{"compound": "C₁₀H₁₆O₂", "space_group": "Cc", "method": "r2SCAN+rVV10", "energy offset between the first and second valence bands [eV]": 0.03}
{"compound": "Ca₃Ag₃SbP₂", "space_group": "P-62m", "method": "r2SCAN", "C11 [GPa]": 116, "C12 [GPa]": 33.8, "C13 [GPa]": 45.7, "C33 [GPa]": 128, "C44 [GPa]": 43.5}
{"compound": "LaSbO₄", "space_group": "I4₁/a", "method": "r2SCAN+D3(BJ)", "wavenumber of the lowest-lying optical phonon at the Brillouin zone centre (negative if imaginary) [cm⁻¹]": 84.30, "average high-frequency dielectric constant": 4.042, "orientationally averaged refractive index in the long-wavelength limit": 2.010, "optical birefringence (extraordinary minus ordinary)": -0.020}
{"compound": "C6H16Br6N4O4Re", "space_group": "P-1", "method": "r2SCAN+rVV10", "VBM offset between the two spin channels [eV]": 0.59, "width of the fully spin-polarized energy window above the CBM [eV]": 0.47}
{"compound": "Zr2TiAl", "space_group": "Fm-3m", "system": "(111) surface, ending in half a plane of Ti over Zr", "method": "r2SCAN", "mean of the two principal surface stresses (tension positive) [N/m]": 1.9}
{"compound": "YAg₂Al₂", "space_group": "I4/mmm", "method": "r2SCAN", "electronic density of states at the Fermi level N(EF) [per eV per atom]": 0.44}
{"compound": "amorphous Al₀.₅₆P₀.₂₄Si₀.₁₃La₀.₀₇O₁.₈₀₅", "method": "r2SCAN+rVV10", "remark": "a learned potential made the glass", "material density [g/cc]": 3.07}
{"compound": "Mn₅Ir", "space_group": "Amm2", "method": "r2SCAN", "C11 [GPa]": 253, "C12 [GPa]": 49.0, "C13 [GPa]": 40.6, "C22 [GPa]": 175, "C23 [GPa]": 107, "C33 [GPa]": 175}